Computed values

alpha-B, Hᵢ defect, in the growth that favours it most
functional: r2SCAN with HSE06 band edges
defect formation energy E^f for a mid-gap Fermi level: 2.65 eV

Mg₂SnSiP₄ (space group I-4, tetragonal), Al_{Si} defect, in the growth that favours it most
functional: r2SCAN with HSE06 band edges
remark: further charges may be stable
defect formation energy E^f for a mid-gap Fermi level: 0.55 eV

WS₂ (space group P-6m2, hexagonal), V_{W} defect, site 2h at 1/3 2/3 0.32, in the growth that favours it most
functional: r2SCAN+rVV10 with HSE06 band edges
remark: further charges may be stable
defect formation energy E^f for a mid-gap Fermi level: 3.77 eV

Pb₃ZrTi₂O₉ (space group Cm, monoclinic), V_{O} defect, site 2a at 0.12 0 0.66, in the growth that favours it most
functional: r2SCAN with HSE06 band edges
remark: further charges may be stable
defect formation energy E^f for a mid-gap Fermi level: 1.02 eV

half-Heusler ScPtSb, Se_{Sb} defect, in the growth that favours it most
functional: r2SCAN with HSE06 band edges
remark: further charges may be stable
defect formation energy E^f for a mid-gap Fermi level: 2.00 eV

La₃InO₆ (space group Cmc2₁, orthorhombic), Pr_{La} defect, site 4a at 0 0.1 0, in the growth that favours it most
functional: r2SCAN with HSE06 band edges
remark: further charges may be stable
defect formation energy E^f for a mid-gap Fermi level: -0.03 eV

CaAl₂O(BO₃)₂ (space group R-3c, rhombohedral), Eu_{Ca} defect, in the growth that favours it most
functional: r2SCAN with HSE06 band edges
defect formation energy E^f for a mid-gap Fermi level: 0.22 eV

Ag₂GeS₃ (space group Cmc2₁, orthorhombic), Al_{Ge} defect, in the growth that favours it most
functional: r2SCAN with HSE06 band edges
defect formation energy E^f for a mid-gap Fermi level: 0.36 eV

BeZnGe₂As₄ (space group I-42m, tetragonal), V_{Zn} defect, in the growth that favours it most
functional: r2SCAN with HSE06 band edges
defect formation energy E^f for a mid-gap Fermi level: 1.98 eV

GaAlSb2 (space group R3m), V on Ga's site, in the growth that favours it most
functional: r2SCAN+rVV10 with HSE06 band edges
defect formation energy E^f for a mid-gap Fermi level: 1.47 eV

Ca₃Al₂P₄ (space group C2/c, monoclinic), C_{P} defect, site 8f at 0.16 0.09 0.94, in the growth that favours it most
functional: r2SCAN with HSE06 band edges
defect formation energy E^f for a mid-gap Fermi level: 1.48 eV

CaCuSb (space group P6₃/mmc, hexagonal), V_{Sb} defect, in the growth that favours it most
functional: r2SCAN with HSE06 band edges
remark: further charges may be stable
defect formation energy E^f for a mid-gap Fermi level: 1.62 eV